DFT (PBE) run on NbMo2Al (space group P4/mmm) finished: unit cell volume = 65.59 Å³, number of atoms in the cell = 4, volume per atom = 16.40 Å³
r2SCAN+rVV10 run on Ag2In (space group C2/c) finished: unit cell volume = 222.0 Å³, number of atoms in the cell = 12
HSE06 hybrid DFT run on trigonal Na3InCl6 finished: unit cell volume = 525.1 Å³, number of formula units Z = 2
r2SCAN meta-GGA run on Fe3Ni2Pt2 (space group C2/m) finished: unit cell volume (Z = 2) = 178.1 Å³
AM05 run on PtPdAgSb (space group F-43m) finished: unit cell volume = 267.3 Å³, number of atoms in the cell = 16, volume per atom = 16.71 Å³
DFT (PBEsol) run on Ag2ZnGeS2Se2 (space group Fmm2) finished: unit cell volume (32 atoms) = 719.9 Å³
DFT (PBEsol) run on WGa2OF5 (space group I4mm) finished: unit cell volume = 297.8 Å³, number of formula units Z = 2
DFT (PBEsol) run on Ca4N2ClI (space group R-3m) finished: unit cell volume (hexagonal axes) = 487.2 Å³, number of atoms in the cell = 24